DFT results

Formula  Space group  System  Method  Remark  Result
VZrCN  R-3m  -  hybrid DFT (HSE06)  -  DOS within ~0.4 eV of E$_F$ 0.353 states/eV per atom
(100)-oriented tetragonal CrCoPt$_2$ surface  I4/mmm  thickness t = 5.6 Å  DFT (r2SCAN)  not the ground state  ⟨d$_{NN}$⟩ 2.638 Å; z$_{max}$ − z$_{min}$ of the slab's atomic positions 3.996 Å; minimum interatomic distance 2.606 Å
LuCu3Al2  Cmmm  -  DFT (r2SCAN)  -  electron occupation of the 5d subshell per lutetium atom 2.3; band center ε_5d − E$_F$ of occupied Lu states -2.50 eV; electron occupation of the 4f subshell per lutetium atom 14; band center ε_4f − E$_F$ of occupied Lu states -4.94 eV; electron occupation of the 3d subshell per copper atom 9.7; band center ε_3d − E$_F$ of occupied Cu states -3.53 eV
orthorhombic Sc$_2$HfPd$_3$Ge$_3$  Amm2  -  optPBE-vdW  -  DOS within ~0.2 eV of E$_F$ 0.630 states/eV per atom